Simulation summary

Formula & Method & Remark & Result \\
\hline
crystalline Ti3Re deposited on a-Al2O3, with 7 O/nm² at the interface & r2SCAN with HSE06 band edges & a learned potential made the glass; doubtful & p-type Schottky barrier 4.686 eV \\
amorphous B2O3 on GaN & r2SCAN with hybrid band edges & a learned potential made the glass & valence band offset (barrier for holes) 2.54 eV \\
largely disordered BeRh deposited on a-ZrO2, with 4.5 O/nm² at the interface & r2SCAN with HSE06 band edges & a learned potential made the glass; doubtful & p-type Schottky barrier 3.478 eV \\
largely disordered WY deposited on a-HfO2, with 7 O/nm² at the interface & r2SCAN with HSE06 band edges & a learned potential made the glass; doubtful & p-type Schottky barrier 4.674 eV \\
Al(100)/single-layer BiOBr contact & r2SCAN+rVV10 with HSE06 band edges & this method failed a lab check: a barrier's change between two contacts, against spectra & p-type Schottky barrier 3.42 eV \\
MoPd deposited on a-HfO2 & r2SCAN with HSE06 band edges & a learned potential made the glass; doubtful & p-type Schottky barrier 3.553 eV \\
Cd3Bi deposited on a-ZrO2 & r2SCAN with HSE06 band edges & a learned potential made the glass; doubtful & p-type Schottky barrier 3.879 eV \\
a-Lu0.9Ti0.1O1.55/GaN interface & r2SCAN with hybrid band edges & a learned potential made the glass & valence band offset (barrier for holes) 1.101 eV \\
amorphous La0.7B0.3O1.5 on GaN & r2SCAN with hybrid band edges & a learned potential made the glass & valence band offset (barrier for holes) 0.795 eV \\
crystalline Ag deposited on a-HfO2, with 2 O/nm² at the interface & r2SCAN with HSE06 band edges & a learned potential made the glass; doubtful & p-type Schottky barrier 2.607 eV \\
crystalline NbZrN2 deposited on a-HfO2, with 4.5 O/nm² at the interface & r2SCAN with HSE06 band edges & a learned potential made the glass; doubtful & p-type Schottky barrier 3.281 eV \\
Hf3Rh deposited on a-SiO2 & r2SCAN with HSE06 band edges & a learned potential made the glass; doubtful & p-type Schottky barrier 5.53 eV \\
ZnS(001)–Ca interface & r2SCAN with HSE06 band edges & this method failed a lab check: a barrier's change between two contacts on one III–V crystal; this method failed a lab check: a barrier's change between two nitrides or other such compounds on Si or Ge & p-type Schottky barrier 2.40 eV \\
Mo3Nb deposited on a-Al2O3 & r2SCAN with HSE06 band edges & a learned potential made the glass; doubtful & p-type Schottky barrier 4.33 eV \\
Ta(110) (Im-3m)/PdSe2(001) (Pbca) contact & r2SCAN+rVV10 with HSE06 band edges & this method failed a lab check: a barrier's change between two metals on one substrate & p-type Schottky barrier 0.21 eV \\
Be3Zr on amorphous HfO2 & r2SCAN with HSE06 band edges & a learned potential made the glass; doubtful & p-type Schottky barrier 4.27 eV \\
LaTi deposited on a-HfO2 & r2SCAN with HSE06 band edges & a learned potential made the glass; doubtful & p-type Schottky barrier 4.61 eV \\
a-Nb0.8Y0.2O2.3/single-layer WSe2 interface & r2SCAN with hybrid band edges & a learned potential made the glass; this method failed its lab check & valence band offset (barrier for holes) 3.588 eV \\
Mo3Ta deposited on a-ZrO2 & r2SCAN with HSE06 band edges & a learned potential made the glass; doubtful & p-type Schottky barrier 3.897 eV \\
Re(0001) (P63/mmc)/Bi2Se3(0001) (R-3m) contact & r2SCAN+rVV10 with HSE06 band edges & this method failed a lab check: a barrier's change between two metals on one substrate & p-type Schottky barrier 1.06 eV \\
AlGaN2(000-1)–Er3Si5 interface & r2SCAN with HSE06 band edges & this method failed its lab check; 4f levels left out & p-type Schottky barrier 3.22 eV \\
largely disordered CaZr deposited on a-HfO2 & r2SCAN with HSE06 band edges & a learned potential made the glass; doubtful & p-type Schottky barrier 4.569 eV \\
crystalline Hf3NbN4 deposited on a-HfO2, with 2 O/nm² at the interface & r2SCAN with HSE06 band edges & a learned potential made the glass; doubtful & p-type Schottky barrier 4.164 eV \\
largely disordered Ca3Mo on amorphous HfO2 with 7 O/nm² between them & r2SCAN with HSE06 band edges & a learned potential made the glass; doubtful & p-type Schottky barrier 4.632 eV \\